| Compound | Symmetry | System | Method | Result |
|---|---|---|---|---|
| In4Pd2Mg | P4/mmm | - | r²SCAN | modulus of rigidity (G) 28 GPa; elastic modulus 77 GPa |
| cesium vanadium trichloride | P63/mmc | calculated at 300 K | r2SCAN+U+rVV10 | median free path ℓ of the phonons that carry heat 7.3 nm; median group speed of heat-conducting phonon modes 2.0 km/s; median lifetime of the phonons responsible for heat conduction 3.1 ps |